Crystal	Symmetry	Functional	Undoped a-axis Seebeck coefficient at 600 K [μV/K]	Undoped a-axis Seebeck coefficient at 900 K [μV/K]	Thermoelectric power of the undoped crystal parallel to the c axis at 600 K [μV/K]	Thermoelectric power of the undoped crystal parallel to the c axis at 900 K [μV/K]
Ag2AuAsS4	I-4	HSE06 + SOC	-504	-328	-506	-341